First-principles data

Formula, Symmetry, Case, Method, Result
Ag2CuGeSe4, "I-4, tetragonal", -, r²SCAN, "absorption cross section per particle volume (C_abs/V) for a small sphere immersed in water, 400 to 700 nm 9.5 μm²/μm³; absorption cross section per particle volume (C_abs/V) for a small sphere immersed in water, 700 to 1350 nm 13 μm²/μm³"
RbLiPbF6, "P-31c, trigonal", -, r²SCAN, unsigned quadrupole coupling constant (QCC) of Li 0.046 MHz; highest Li NQR frequency 0.023 MHz; Vzz(Pb) 5.33 ×10²¹ V/m²; ηQ(Pb) 0.00; Vzz(F) 12.7 ×10²¹ V/m²; ηQ(F) 0.12
InGa2P2Bi, "Cm, monoclinic", -, r²SCAN, enthalpy of formation -0.3 eV per atom
cubic Mg2Sn(111)/trigonal GeO2(10-10) interface, -, -, r2SCAN+rVV10 with HSE06 band edges, barrier height for holes going from Mg2Sn to GeO2 4.71 eV; barrier height for electrons going from GeO2 to Mg2Sn -0.680 eV
tetragonal TeO2(110)/cubic CaF2(111) interface, -, -, r2SCAN+rVV10 with HSE06 band edges, barrier height for holes going from TeO2 to CaF2 2.75 eV; barrier height for electrons going from CaF2 to TeO2 -2.62 eV
KLiTeCl6, "P312, trigonal", -, r2SCAN+SOC, energy separation of the spin-split valence bands 12 meV; conduction-electron spin splitting 270 meV
SrLaRh4, "F-43m, cubic", "(100) surface, outermost layer Sr, subsurface 2 Rh", r²SCAN, workfunction 2.4 eV
C3H3CsN2O3S, "P2_1/c, monoclinic", -, r2SCAN+rVV10, Vzz(Cs) -3.68 ×10²¹ V/m²; ηQ(Cs) 0.93; unsigned quadrupole coupling constant (QCC) of Cs 0.306 MHz; highest Cs NQR frequency 0.059 MHz; Vzz(S) -0.99 ×10²¹ V/m²; ηQ(S) 0.58
Rb3Na2CuP2, "P6_3/mmc, hexagonal", -, r2SCAN+SOC, energy separation of the spin-split valence bands 0.00 meV; spin-splitting parameter α of the valence band 0.00 eV Å; conduction-electron spin splitting 0.00 meV; SOC-induced spin-splitting parameter α (conduction band) 0.00 eV Å
Nb3ZrTi2N6, "P4/mmm, tetragonal", -, PBEsol, enthalpy of formation -1.5 eV per atom
BaSbAs2, "C2/m, monoclinic", -, r2SCAN+rVV10, B/G 1.59; vl 3.53 km/s; transverse elastic wave velocity vt 2.07 km/s; vm 2.29 km/s; TD 220 K; amorphous limit of the lattice thermal conductivity 0.45 W/mK
YMoFe11, "Imm2, orthorhombic", -, r²SCAN, nearest-neighbour bond length d(Mo–Fe) 2.37 Å; nearest-neighbour Fe–Fe distance 2.39 Å; nearest-neighbour bond length d(Y–Fe) 3.00 Å
Y9In3C2, "P-3m1, trigonal", -, r²SCAN, elastic tensor component C11 138 GPa; elastic tensor component C12 31.6 GPa; elastic tensor component C13 29.6 GPa; elastic tensor component C33 140 GPa; elastic tensor component C44 49.0 GPa; elastic tensor component C14 -4.1 GPa
orthorhombic SiP2, "Pbam, orthorhombic", at 300 K, r2SCAN+rVV10, median heat-carrier speed in the least thermally conductive direction 1.3 km/s; median relaxation time of heat-carrying phonons along the lowest-κ direction 45 ps
Sr3Sn2, "P4_32_12, tetragonal", -, r²SCAN, me* 0.53 m₀
FrGdW2O8, "C2/c, monoclinic", -, r2SCAN+U, enthalpy of formation -2.6 eV per atom